Computed values

ZrRu2Si3 (I4/mmm)
functional: r2SCAN
cell volume (Z = 4): 387.0 Å³

C36 ThMg2 (P63/mmc)
functional: r2SCAN
cell volume: 625.9 Å³
number of atoms in the cell: 24

As3 Sb1 Y4 (Cmmm)
functional: PET-OMAD-S (machine-learned potential)
cell volume: 398.9 Å³
number of formula units Z: 2
volume per atom: 24.93 Å³

intermetallic Li2PdIn (F-43m)
functional: PBE
cell volume: 263.1 Å³
number of formula units Z: 4

FePSe3 (R-3)
functional: PBE+D3(BJ)
remark: doubtful
cell volume (hexagonal axes): 560.3 Å³
number of formula units Z: 6

magnesium zinc telluride Mg2ZnTe3 (Cmc21)
functional: r2SCAN
cell volume (24 atoms): 769.0 Å³
volume per atom: 32.04 Å³

Hg1 Se1 Te2 Zn2 (P3m1)
functional: Stillinger-Weber (force field)
cell volume (6 atoms): 167.4 Å³

Na3CaSi8 (P-3m1)
functional: r2SCAN
cell volume (12 atoms): 260.9 Å³

coloradoite (HgTe)
functional: LDA
cell volume (8 atoms): 271.4 Å³

orthorhombic perovskite LaYO3
functional: r2SCAN
cell volume (Z = 4): 305.4 Å³

Si1 Te2 (I4/mcm)
functional: PET-OMat-S+D3(BJ) (machine-learned potential)
cell volume (12 atoms): 410.2 Å³
volume per atom: 34.19 Å³

ZrOsP (Pnma)
functional: r2SCAN
cell volume: 184.4 Å³
number of formula units Z: 4

C2 Ge2 Pb1 Si3 (Cmm2)
functional: GFN1-xTB (tight binding)
cell volume: 276.5 Å³
number of formula units Z: 2
volume per atom: 17.28 Å³

hafnium nickel silicide HfNi2Si2 (I4/mmm)
functional: PBEsol
cell volume (10 atoms): 132.3 Å³

magnesium silver chloride MgAgCl3 (P-31m)
functional: LDA
cell volume (Z = 2): 206.5 Å³

NaMnTiI7 (P63mc)
functional: PBE
cell volume: 1167 Å³
number of formula units Z: 2

Al1 C1 O1 Sc1 (P63mc)
functional: vdW-DF2
cell volume: 97.40 Å³
number of formula units Z: 2

strontium yttrium tin nitride Sr2YSnN3 (P21/m)
functional: r2SCAN
cell volume (28 atoms): 535.6 Å³

Hf4TeSe3 (C2)
functional: PBEsol
cell volume: 317.2 Å³
number of formula units Z: 2
volume per atom: 19.83 Å³

NiB (I41/amd)
functional: PBEsol
cell volume: 125.7 Å³
number of atoms in the cell: 16

Hf1 La1 Li1 O6 Ti1 (F-43m)
functional: PBEsol
cell volume: 494.0 Å³
number of formula units Z: 4

tetragonal TlS (I4/mcm)
functional: r²SCAN+rVV10
cell volume (16 atoms): 413.0 Å³

Mg4IrAuIn2 (P-6m2)
functional: r²SCAN+SOC
cell volume (Z = 1): 159.5 Å³

lanthanum silver carbide La2AgC (R-3m)
functional: r²SCAN+SOC
cell volume (hexagonal axes, 12 atoms): 298.0 Å³